DFT results

With PBEsol with the coupling to phonons, we obtain for rock-salt InSe [Fm-3m] a Sommerfeld coefficient γ of 4.49 mJ/(mol K²).
With PBEsol with the coupling to phonons, we obtain for Zr7TaN8 [Fm-3m] a Sommerfeld coefficient γ of 23.16 mJ/(mol K²).